Task: estimate the r2SCAN meta-GGA result for Ca2Pd (space group Pnma, orthorhombic).
Answer: share of sunlight that a flat surface absorbs 38 %, plasmonic quality −ε1/ε2 at 633 nm 1.08, reflectance at 633 nm 67 % and transmittance of daylight through a film 10 nm thick 48 %